Calculated properties

compound; space group; method; result
InGa2Al3N6; P3m1; r²SCAN; unit cell volume (Z = 1) 138.5 Å³
cubic PbTiO3; Pm-3m; GGA-PBE; "unit cell volume 62.40 Å³; number of atoms in the cell 5"
Rb2MnFeC6N6; Fm-3m; SevenNet-0 (machine-learned potential); "unit cell volume 1012 Å³; number of formula units Z 4; volume per atom 15.82 Å³"
W2Zr2S7Se; P3m1; HSE06+D3(BJ); "unit cell volume 228.8 Å³; number of atoms in the cell 12"
HfTiC2; R-3m; r²SCAN; "unit cell volume (hexagonal axes, 12 atoms) 136.0 Å³; volume per atom 11.33 Å³"
SrAg5Zn; I-4m2; SevenNet-l3i5 (machine-learned potential); "unit cell volume 287.4 Å³; number of atoms in the cell 14"
1T-tin diselenide; P-3m1; PET-OMat-S+D3(BJ) (machine-learned potential); unit cell volume (3 atoms) 77.18 Å³
SrAl2TiO6; R32; LDA; "unit cell volume (hexagonal axes) 292.7 Å³; number of formula units Z 3"